DFT results

crystal	symmetry	theory	result
hexagonal RhInGa intermetallic	P-62m, no. 189	DFT (r2SCAN)	mean Bader effective charge Q_B of Rh -0.95 e; mean Bader effective charge Q_B of In 0.59 e; mean Bader effective charge Q_B of Ga 0.36 e
monoclinic Au5Al3 intermetallic	Cm, no. 8	DFT (r2SCAN)	mean Bader effective charge Q_B of Au -1.16 e; mean Bader effective charge Q_B of Al 1.94 e